compound; space group; functional; result
tetragonal TiGa; P4/nmm; DFT (r2SCAN); "unit cell volume 65.15 Å³; number of formula units Z 2"
α-CsCl; Pm-3m; PET-OMAD-S (machine-learned potential); "unit cell volume 67.08 Å³; number of atoms in the cell 2; volume per atom 33.54 Å³"
Li9Zn2Si4; R3m; r2SCAN+rVV10; "unit cell volume (hexagonal axes) 667.4 Å³; number of atoms in the cell 45"
tetragonal ScIrSi3; I4mm; vdW-DF3-opt1; "unit cell volume 162.9 Å³; number of formula units Z 2"
cubic Co2FeAl; Fm-3m; EAM (force field); "unit cell volume 194.5 Å³; number of formula units Z 4"
1T-NbSe2; P-3m1; DFT-LDA; unit cell volume (Z = 1) 60.67 Å³
cubic ZrTe3O8; Ia-3; HSE06+D3; unit cell volume (Z = 8) 1391 Å³
LuSc2N2; P-3m1; r2SCAN+D4; "unit cell volume 74.05 Å³; number of formula units Z 1"